DFT results

compound	space group	method	volume of the conventional unit cell [Å³]	number of formula units Z
SrCu₂Ge₂	I4/mmm, No. 139	DFT-r2SCAN	184.3	2